CuNd3Si3 (Imm2) was studied in PBEsol, where its volume of the unit cell (14 atoms) equals 305.3 Å³ and its volume per atom equals 21.81 Å³.
CsRb2CoCl5 (I4/mcm) was studied in r2SCAN+U+rVV10, where its unit cell volume (Z = 4) equals 1093 Å³.
Within r2SCAN, Cs2O2Zn (Ibam) is found to have a unit-cell volume (20 atoms) of 453.0 Å³ and a volume per atom of 22.65 Å³.
Within BEEF-vdW, HfScTa4 (F-43m) is found to have a cell volume V of 491.3 Å³, a number of atoms in the cell of 24 and a volume per atom of 20.47 Å³.